We ran HSE on C10H14AgNO6S (P21) and found that its calculated E_gap is 3.17 eV.
We ran r2SCAN+rVV10 and r2SCAN on the rubidium strontium chloride RbSrCl₃ (Pnma, No. 62) and found that its electron polaron coupling constant α is 4.34, its electron polaron stabilization energy is 96 meV, its polaronic electron mass is 1.2 m0 and its average energy of the polar longitudinal-optic modes is 21 meV.